Calculated properties

PBEsol gives Ti6RuCu5 (Cmm2) a unit cell volume of 334.7 Å³ and a number of atoms in the cell of 24.
PW91 predicts that InAuAgSb (P3m1) has a unit cell volume of 94.92 Å³ and a number of formula units Z of 1.
vdW-DF-cx predicts that BaMnF₄ (Cmc2₁) has a unit cell volume of 378.0 Å³, a number of formula units Z of 4 and a volume per atom of 15.75 Å³.
r2SCAN gives α-Ca a unit cell volume (4 atoms) of 172.7 Å³.
r²SCAN+rVV10 predicts that HfOSe (P4/nmm) has a unit cell volume of 87.42 Å³ and a number of formula units Z of 2.
r2SCAN predicts that Gd₃Si₂S₈At (C2/c) has a unit cell volume (Z = 4) of 1301 Å³.
r2SCAN predicts that Hf3Fe2Ni (P4/mmm) has a unit cell volume (Z = 1) of 94.32 Å³.
PBE predicts that zinc-blende AlP (F-43m) has a unit cell volume of 166.9 Å³, a number of formula units Z of 4 and a volume per atom of 20.86 Å³.
r2SCAN gives RbIO₃ (I4̄3m) a unit cell volume of 748.0 Å³ and a number of atoms in the cell of 40.
PBEsol gives TaTiZnGa (I4̄m2) a unit cell volume (Z = 2) of 122.0 Å³.
LDA gives Na₂TaNbO₆ (P4/m) a unit cell volume of 115.4 Å³ and a number of formula units Z of 1.
r2SCAN predicts that LaIn₂S₄ (Cmcm) has a unit cell volume of 651.8 Å³ and a number of atoms in the cell of 28.
MACE-MPA-0 (machine-learned potential) gives SnSi₃O₈ (Pmmm) a unit cell volume of 110.7 Å³, a number of formula units Z of 1 and a volume per atom of 9.227 Å³.
r2SCAN predicts that Tl₈V₂O₉ (R3̄m) has a unit cell volume (hexagonal axes) of 1283 Å³ and a number of formula units Z of 3.
r2SCAN predicts that Cr₂Mn₃Al (P4/mmm) has a unit cell volume (6 atoms) of 67.30 Å³ and a volume per atom of 11.22 Å³.
PET-MAD-S 1.6 (machine-learned potential) gives BeZnSn₂As₄ (I4̄) a unit cell volume of 380.0 Å³ and a number of formula units Z of 2.